At the r²SCAN level, MnAu₅Ga (#63) shows a computed band-gap energy (incl. SOC) of 0.00 eV.
According to HSE06 with spin–orbit coupling, mobile holes (h⁺) in alpha-Na₂S₂ has a thermoelectric power (TEP) at 900 K with doping of 1e+18 per cubic centimetre of 748 uV/K, a thermoelectric power (TEP) at 900 K with doping of 1e+19 per cubic centimetre of 550 uV/K, a thermoelectric power (TEP) at 900 K with doping of 1e+20 per cubic centimetre of 354 uV/K and a thermoelectric power (TEP) at 900 K with doping of 1e+21 per cubic centimetre of 173 uV/K.
According to HSE, Na₃VO₄ (#62) has a computed direct gap Eg^dir of 5.65 eV.
At the HSE level, Sr₂ZnAs₂ (#156) shows a computed energy gap of 0.26 eV.
At the r²SCAN level, Sc5As4S (I4/m) shows a shear modulus of elasticity of 65.3 GPa, an elastic modulus of 159 GPa, a Poisson's ratio (μ) of 0.22, a ρ of 4.63 g/cm³, a bulk modulus (K) of 94.4 GPa and a universal anisotropy index A^U of 0.32.
At the r²SCAN+rVV10 level, Ca₆IrTe₂ (#189) shows a (ρλ)_max (worst transport axis) of 129 ×10⁻¹⁶ Ω m².
At the r²SCAN with hybrid band edges level, a GaN channel with an a-Mg₀.₇Si₀.₃O₁.₃ dielectric (remark: a learned potential made the glass) shows a VBM of GaN relative to Mg₀.₇Si₀.₃O₁.₃ of 1.562 eV.
At the r²SCAN+rVV10 level, HfSbPS₆ (#4) shows a formation energy of -0.79 eV per atom.
At the r²SCAN+rVV10 level, CH₅S (#9) shows an interband ε2 at 0.5 eV of 0.02, an interband ε2 at 0.75 eV of 0.01, an interband ε2 at 1 eV of 0.00, an interband ε2 at 1.25 eV of 0.00, an interband ε2 at 1.5 eV of 0.00 and an interband ε2 at 2 eV of 0.00.
At the r²SCAN level, MnSc₂Se₄ (#227) shows a formation energy of -1.68 eV per atom.
At the r²SCAN level, BaAu₄In₂Ga (#166) shows a bulk modulus of 61 GPa.
At the HSE level, CdHg₄S₃Te₂ (#8) shows a formation energy of -0.31 eV per atom.
According to r²SCAN+rVV10, SnV₂O₆ (#162) has a shear modulus of elasticity of 115 GPa and an elastic modulus of 297 GPa.
According to r²SCAN+rVV10, Nb₂PdSe₆ (#12) has an electric field gradient Vzz at Nb of 4.46 ×10²¹ V/m², an asymmetry parameter η of the Nb EFG tensor of 0.75, a Nb quadrupolar coupling magnitude of 34.5 MHz and a highest ν_NQR(Nb) of 5.48 MHz.
At the r²SCAN with HSE06 band edges level, Br_Se in GeIrSe (#4) (Wyck. 2a, frac. coords. 0.34 0.26 0.94, most defect-favoring growth limit) shows a defect formation energy at mid-gap of 1.53 eV.
At the r²SCAN level, a (111) slab of HfRh (#221) (Rh-terminated, with Hf beneath and, on the other side, Hf-terminated, with Rh beneath) shows an averaged surface energy E_surf of 1.97 J/m2 and a mean direction-averaged surface stress (tensile positive) of 2.4 N/m.
According to DFT-LDA, HfTiWAl₂Ga (#10) (periodic 2/2 multilayer) has a density of states within about 0.4 eV of the Fermi energy of 0.684 states/eV per atom.
According to HSE, Va_Ag in CaAg₂O₄ (#88) has a charge-state transition level (0/-1) referenced to the VBM of 2.02 eV and a charge-state transition level (0/-1) under the CBM of 0.46 eV.
At the r²SCAN+rVV10 level, SbTe (Imm2) shows an electric field gradient Vzz at Sb of -14.3 ×10²¹ V/m², a Sb quadrupolar coupling magnitude of 187 MHz, a highest ν_NQR(Sb) of 56.1 MHz, an electric field gradient Vzz at Te of -51.6 ×10²¹ V/m² and an asymmetry parameter η of the Te EFG tensor of 0.06.
According to PET-MAD-S 1.6 (machine-learned potential), Ti₂VAu (#131) has a lowest ω_opt(Γ) (< 0 if imaginary) of 96.99 cm⁻¹.
According to r²SCAN, Li₃Ho₂BiSe₆ (#12) has an average volume per atom of 23.4 Å3/atom.
According to r²SCAN+rVV10, C₁₅H₁₇Br₂FeN₂O₃ (#2) has a computed direct gap Eg^dir of 1.58 eV.
According to PET-MAD-S 1.6 (machine-learned potential), Ti substituting for Ir (site 1 of 2) in NbIr (Pmma) (1 in 12) has an energy of substitution of 1.52 eV.
According to r²SCAN, Ca₂Pt₃AgGa₄ (#115) has a Pt 5d PDOS per atom integrated over occupied states of 9.1, a platinum 5d band centre (filled states only, Fermi level at zero) of -3.60 eV, an Ag 4d PDOS per atom integrated over occupied states of 9.7, a silver 4d band centre (filled states only, Fermi level at zero) of -5.57 eV, a Ga 4s PDOS per atom integrated over occupied states of 1.3 and a gallium 4s band centre (filled states only, Fermi level at zero) of -6.78 eV.
According to r²SCAN+rVV10, Ti6SnTe (Pm-3) has a shear modulus of elasticity of 60 GPa and an elastic modulus of 154 GPa.
At the r²SCAN level, Ba₂AuIn₄Ga₃ (#115) shows an interband ε2 at 0.5 eV of 63, an interband ε2 at 0.75 eV of 31, an interband ε2 at 1 eV of 21, an interband ε2 at 1.25 eV of 20, an interband ε2 at 1.5 eV of 25 and an interband ε2 at 2 eV of 22.
According to r²SCAN, Hf₄C₂SbAs (#187) has a mean Bader basin volume V_Bader of Hf of 13.0 Å3, a mean Bader basin volume V_Bader of C of 14.9 Å3, a mean Bader basin volume V_Bader of Sb of 27.8 Å3 and a mean Bader basin volume V_Bader of As of 22.9 Å3.
At the HSE level, Ca₂IBr₃ (#164) shows a computed monolayer band gap of 5.65 eV.
At the r²SCANh level, HgTi₂O₅ (#2) shows a formation energy of -2.63 eV per atom.
According to r²SCAN, HfCu₂Au₂ (#166) has a shortest Cu–Cu distance of 2.39 Å, a NN Cu–Au separation of 2.63 Å and a NN Hf–Cu separation of 2.78 Å.
According to r²SCAN+rVV10, C14H19N7 (P-1) has a me* at 13° from c of 4.2 mₑ, an effective mass of electrons at an angle of 13° to the normal of the (100) plane of 8.6 mₑ and an effective electron mass at 5° to the b* axis of 14 mₑ.
At the r²SCAN+rVV10 level, C₁₂H₃₈B₄N₂O₆ (#2) shows a single-crystal elastic constant C44 of 6.1 GPa, a single-crystal elastic constant C55 of 7.7 GPa, a single-crystal elastic constant C66 of 3.5 GPa, a single-crystal elastic constant C14 of -0.2 GPa, a single-crystal elastic constant C15 of -1.5 GPa and a single-crystal elastic constant C16 of -0.4 GPa.